1. cubic Ru2Si (space group Fm-3m): HISS average volume per atom 14.1 Å^3/atom